DFT results

We ran r2SCAN+rVV10 on Sr3Au4Bi4 (Immm) and found that its density of electronic states at εF is 0.25 per eV per atom.
We ran r²SCAN on Sr2PtSn3 (Fmmm) and found that its density of electronic states at εF is 0.40 per eV per atom.